| Compound | Space group | System | Functional | Result |
|---|---|---|---|---|
| tetragonal calcium titanium trioxide | - | ε_[110] = +1.5%, uniaxial | r2SCAN+D3(BJ) | energy relative to the unstrained structure 2.267 meV atom⁻¹; σ (uniaxial, tension positive) 4.310 GPa |
| YSc2In2N5 | Cm | biaxially strained by +1.5% in the (001) plane | r2SCAN | energy relative to the unstrained structure 6.143 meV atom⁻¹; average of the two in-plane principal stresses (tension taken as positive) 5.047 GPa |
| germanium(IV) oxide (GeO2) | Pna21 | +1% strain along the [100] axis, no transverse cell relaxation | PBEsol | energy relative to the unstrained structure 0.203 meV atom⁻¹; σ (uniaxial, tension positive) 0.422 GPa |
| Sb2PTe3 | Cm | ε_[001] = -0.5%, uniaxial | r2SCAN+D3(BJ) | energy relative to the unstrained structure 0.096 meV atom⁻¹; σ (uniaxial, tension positive) -0.203 GPa |
| CaPd2AsP3 | Imm2 | +2.4% biaxial strain in the (001) plane | HSE12 | energy relative to the unstrained structure 12.69 meV atom⁻¹; average of the two in-plane principal stresses (tension taken as positive) 4.090 GPa |
| Mg2PbS3 | P-3m1 | -1% biaxial strain in the (0001) plane | PBEsol | energy relative to the unstrained structure 1.654 meV atom⁻¹; average of the two in-plane principal stresses (tension taken as positive) -1.273 GPa |
| Cu2HgTiS4 | I-42m | ε_[100] = +0.75%, uniaxial | SevenNet-l3i5 (machine-learned potential) | energy relative to the unstrained structure 0.092 meV atom⁻¹; σ (uniaxial, tension positive) 0.195 GPa |
| BaAg2GeSSe3 | P1 | +2% uniaxial strain along [100], other dimensions held | r2SCAN | energy relative to the unstrained structure 1.898 meV atom⁻¹; σ (uniaxial, tension positive) 1.141 GPa |